r2SCAN predicts that Sr₂RhZn₃Ge₄ (P4̄m2) has a germanium 4p occupation number per atom of 3.5 and an occupied Ge 4p band center relative to the Fermi level of -2.99 eV.
r2SCAN+U gives Ba₃MnHf₂O₉ (P3̄m1) an elastic constant C11 of 320 GPa, an elastic constant C12 of 95.9 GPa, an elastic constant C13 of 95.9 GPa, an elastic constant C33 of 316 GPa, an elastic constant C44 of 114 GPa and an elastic constant C14 of -2.8 GPa.
r2SCAN+rVV10 predicts that Ag₃GaSnO₅ (I4mm) has a V/N of 13.5 Å³/atom.
HSE06 + spin-orbit coupling gives RbCu₂TaTe₄ (Ama2) a Seebeck coefficient α at 900 K without doping of 486 μV K⁻¹.
r2SCAN predicts that CsRh(SO4)2 (P-3) has an energy spacing of the two uppermost valence bands of 0.28 eV.
mBEEF predicts that BaCaCdP₂ (Cmc2₁) (remark: doubtful: it includes the strain energy of another functional's geometry) has a ΔH_f of -1.07 eV atom⁻¹.
OFR2 gives Ti₂VMo₅N₄ (Pmm2) an average DOS within approximately ±0.4 eV of the Fermi level of 0.557 states/eV per atom.
r2SCAN0 predicts that BaZnP₂O₇ (P1̄) has a calculated minimum direct energy gap of 7.76 eV, a density of 4.39 g/cm3 and a decomposition energy (negative if stable) of -22 meV/atom.
r2SCAN gives U₂Pd₂Sn (P4/mbm) a D(E_F) with spin-orbit interaction of 0.94 per eV per atom.
HSE06 predicts that the (100) surface of Cs3AlP2 (P21/c) (ending in Cs over Cs, from the bulk band edges) (remark: The ionisation energy lies outside the usual range, so it may be wrong) has an E_vac − E_CBM of 0.46 eV.
r2SCAN gives LaNiRhGe₂ (P4/nmm) an optical absorption per unit volume of a small spherical particle in water between 400 and 700 nm of 17 μm²/μm³ and an optical absorption per unit volume of a small spherical particle in water between 700 and 1350 nm of 6.6 μm²/μm³.
r2SCAN+rVV10 predicts that C4H2N2O4 (P212121) has a carbon 2p occupation number per atom of 1.9, a mean energy of the filled carbon 2p states measured from the valence band edge of -6.70 eV, a hydrogen 1s occupation number per atom of 0.5, a mean energy of the filled hydrogen 1s states measured from the valence band edge of -7.87 eV, an oxygen 2p occupation number per atom of 4.6 and a mean energy of the filled oxygen 2p states measured from the valence band edge of -3.49 eV.